Simulation summary

r2SCAN gives orthorhombic ordered Sr0.5Ca0.5Mg2Pt (Amm2) a Vzz at the Sr nucleus of 6.05 ×10²¹ V/m², a Sr-site field-gradient asymmetry parameter of 0.86, a Sr NQCC (absolute value) of 44.7 MHz, a position of the highest-frequency peak in the strontium NQR spectrum of 6.97 MHz, a Vzz at the Ca nucleus of 3.18 ×10²¹ V/m² and a Ca-site field-gradient asymmetry parameter of 0.84.